{"formula": "Mg3N2", "sg": "R-3c", "xc": "r²SCAN", "electron Fröhlich coupling constant": 0.606, "polaron binding energy for electrons [meV]": 48, "e⁻ polaron eff. mass [mₑ]": 0.23, "hole–LO-phonon Fröhlich coupling α_h": 1.46, "hole polaron binding energy [meV]": 119, "average energy of the polar longitudinal-optic modes [meV]": 78}
{"formula": "elpasolite Cs2NaScF6", "xc": "r²SCAN", "electron Fröhlich coupling constant": 17.5, "average energy of the polar longitudinal-optic modes [meV]": 41}
{"formula": "Cu6TaVTe8", "sg": "P-4m2", "xc": "r2SCAN+rVV10 and r2SCAN", "electron Fröhlich coupling constant": 0.176, "polaron binding energy for electrons [meV]": 2.6, "e⁻ polaron eff. mass [mₑ]": 1.3, "hole–LO-phonon Fröhlich coupling α_h": 0.109, "hole polaron binding energy [meV]": 1.6, "polaron-renormalised hole mass [mₑ]": 0.52}
{"formula": "zinc silicate-IV", "xc": "r²SCAN", "electron Fröhlich coupling constant": 1.82, "polaron binding energy for electrons [meV]": 112, "e⁻ polaron eff. mass [mₑ]": 0.52, "average energy of the polar longitudinal-optic modes [meV]": 60}
{"formula": "Nd4Cu2O7", "sg": "C2/m", "xc": "r²SCAN", "electron Fröhlich coupling constant": 1.91, "polaron binding energy for electrons [meV]": 91, "e⁻ polaron eff. mass [mₑ]": 0.68, "hole–LO-phonon Fröhlich coupling α_h": 5.85, "average energy of the polar longitudinal-optic modes [meV]": 47}
{"formula": "BaCa2Sb2", "sg": "P-3m1", "xc": "r2SCAN+rVV10 and r2SCAN", "electron Fröhlich coupling constant": 1.33, "polaron binding energy for electrons [meV]": 26, "e⁻ polaron eff. mass [mₑ]": 0.70, "hole–LO-phonon Fröhlich coupling α_h": 1.62, "hole polaron binding energy [meV]": 32, "polaron-renormalised hole mass [mₑ]": 0.99}
{"formula": "RbScHBP2O9", "sg": "P-1", "xc": "r²SCAN", "electron Fröhlich coupling constant": 13.5, "hole–LO-phonon Fröhlich coupling α_h": 9.13, "average energy of the polar longitudinal-optic modes [meV]": 72}
{"formula": "Zn8Se7S", "sg": "F-43m", "xc": "r²SCAN", "electron Fröhlich coupling constant": 0.399, "polaron binding energy for electrons [meV]": 13, "e⁻ polaron eff. mass [mₑ]": 0.15, "hole–LO-phonon Fröhlich coupling α_h": 0.875, "hole polaron binding energy [meV]": 28, "polaron-renormalised hole mass [mₑ]": 0.83}
{"formula": "Ba2MgAs2", "sg": "Cmc21", "xc": "r2SCAN+rVV10 and r2SCAN", "electron Fröhlich coupling constant": 1.03, "polaron binding energy for electrons [meV]": 24, "e⁻ polaron eff. mass [mₑ]": 0.53, "hole–LO-phonon Fröhlich coupling α_h": 1.14, "hole polaron binding energy [meV]": 26, "polaron-renormalised hole mass [mₑ]": 0.64}
{"formula": "SrMg2MoN4", "sg": "Pmn21", "xc": "r²SCAN", "electron Fröhlich coupling constant": 2.55, "polaron binding energy for electrons [meV]": 180, "average energy of the polar longitudinal-optic modes [meV]": 69}
{"formula": "GePO3F", "sg": "P21/c", "xc": "r2SCAN+rVV10 and r2SCAN", "electron Fröhlich coupling constant": 2.76, "polaron binding energy for electrons [meV]": 172, "e⁻ polaron eff. mass [mₑ]": 1.4, "hole–LO-phonon Fröhlich coupling α_h": 4.81, "hole polaron binding energy [meV]": 310, "average energy of the polar longitudinal-optic modes [meV]": 60}
{"formula": "Cu3ScS3", "sg": "R-3", "xc": "r²SCAN", "electron Fröhlich coupling constant": 0.949, "polaron binding energy for electrons [meV]": 35, "e⁻ polaron eff. mass [mₑ]": 1.2, "hole–LO-phonon Fröhlich coupling α_h": 0.665, "hole polaron binding energy [meV]": 25, "polaron-renormalised hole mass [mₑ]": 0.68}
{"formula": "Nowotny–Juza lithium zinc arsenide", "xc": "r²SCAN", "electron Fröhlich coupling constant": 0.214, "polaron binding energy for electrons [meV]": 7.1, "e⁻ polaron eff. mass [mₑ]": 0.093, "hole–LO-phonon Fröhlich coupling α_h": 0.438, "hole polaron binding energy [meV]": 15, "polaron-renormalised hole mass [mₑ]": 0.39}
{"formula": "full-Heusler Fe2TiSi", "xc": "r²SCAN", "electron Fröhlich coupling constant": 0.425, "polaron binding energy for electrons [meV]": 23, "hole–LO-phonon Fröhlich coupling α_h": 0.225, "hole polaron binding energy [meV]": 12, "polaron-renormalised hole mass [mₑ]": 0.63, "average energy of the polar longitudinal-optic modes [meV]": 55}
{"formula": "CsYHgSe3", "sg": "Cmcm", "xc": "r2SCAN+rVV10 and r2SCAN", "electron Fröhlich coupling constant": 1.36, "polaron binding energy for electrons [meV]": 28, "e⁻ polaron eff. mass [mₑ]": 0.34, "hole–LO-phonon Fröhlich coupling α_h": 2.22, "hole polaron binding energy [meV]": 45, "polaron-renormalised hole mass [mₑ]": 1.0}
{"formula": "CaZn2WN4", "sg": "Pmn21", "xc": "r²SCAN", "electron Fröhlich coupling constant": 1.28, "polaron binding energy for electrons [meV]": 83, "e⁻ polaron eff. mass [mₑ]": 1.1, "hole–LO-phonon Fröhlich coupling α_h": 1.67, "hole polaron binding energy [meV]": 109, "polaron-renormalised hole mass [mₑ]": 2.0}
{"formula": "CaCu2O2", "sg": "I41/amd", "xc": "r²SCAN", "electron Fröhlich coupling constant": 1.22, "polaron binding energy for electrons [meV]": 42, "e⁻ polaron eff. mass [mₑ]": 0.32, "hole–LO-phonon Fröhlich coupling α_h": 2.67, "hole polaron binding energy [meV]": 94}
{"formula": "Zr2TiNi4Sb4", "sg": "I-42m", "xc": "r²SCAN", "electron Fröhlich coupling constant": 0.221, "polaron binding energy for electrons [meV]": 7.1, "e⁻ polaron eff. mass [mₑ]": 1.1, "hole–LO-phonon Fröhlich coupling α_h": 0.194, "hole polaron binding energy [meV]": 6.2, "polaron-renormalised hole mass [mₑ]": 0.72}
{"formula": "Ca2TeF2", "sg": "I4/mmm", "xc": "r²SCAN", "electron Fröhlich coupling constant": 3.83, "polaron binding energy for electrons [meV]": 146, "average energy of the polar longitudinal-optic modes [meV]": 35}
{"formula": "Ba2Zn7F18", "sg": "P-1", "xc": "r²SCAN", "electron Fröhlich coupling constant": 3.96, "polaron binding energy for electrons [meV]": 178, "e⁻ polaron eff. mass [mₑ]": 1.2, "average energy of the polar longitudinal-optic modes [meV]": 43}
{"formula": "MgZn2WN4", "sg": "I-42m", "xc": "r²SCAN", "electron Fröhlich coupling constant": 0.996, "polaron binding energy for electrons [meV]": 73, "e⁻ polaron eff. mass [mₑ]": 0.83, "average energy of the polar longitudinal-optic modes [meV]": 73}
{"formula": "Bi6ZnO8(SO4)2", "sg": "C2", "xc": "r²SCAN", "electron Fröhlich coupling constant": 3.05, "polaron binding energy for electrons [meV]": 139, "e⁻ polaron eff. mass [mₑ]": 1.4, "hole–LO-phonon Fröhlich coupling α_h": 6.43, "average energy of the polar longitudinal-optic modes [meV]": 44}
{"formula": "LuCuO2", "sg": "R-3m", "xc": "r²SCAN", "electron Fröhlich coupling constant": 1.56, "polaron binding energy for electrons [meV]": 83, "e⁻ polaron eff. mass [mₑ]": 0.93, "hole–LO-phonon Fröhlich coupling α_h": 3.90, "hole polaron binding energy [meV]": 219}
{"formula": "α-lead fluoride", "sg": "Pnma", "xc": "r²SCAN", "electron Fröhlich coupling constant": 4.63, "polaron binding energy for electrons [meV]": 193, "e⁻ polaron eff. mass [mₑ]": 2.8, "hole–LO-phonon Fröhlich coupling α_h": 6.64, "average energy of the polar longitudinal-optic modes [meV]": 39}